With r2SCAN, we obtain for Ta4W3 (Cm) a Fermi-level DOS projected onto Ta 5d orbitals (per eV per Ta atom) of 0.71 and a Fermi-level DOS projected onto W 5d orbitals (per eV per W atom) of 0.52.

With r2SCAN, we obtain for LaRhIn4 (Cmcm) a Fermi-level DOS projected onto La 5d orbitals (per eV per La atom) of 0.44, a Fermi-level DOS projected onto La 4f orbitals (per eV per La atom) of 0.099, a Fermi-level DOS projected onto Rh 4d orbitals (per eV per Rh atom) of 0.36, a Fermi-level DOS projected onto In 5s orbitals (per eV per In atom) of 0.049 and a Fermi-level DOS projected onto In 5p orbitals (per eV per In atom) of 0.23.

With r2SCAN+rVV10, we obtain for LaCu2Sb2O4Se2 (I4/mmm) a Fermi-level DOS projected onto Se 4p orbitals (per eV per Se atom) of 0.54.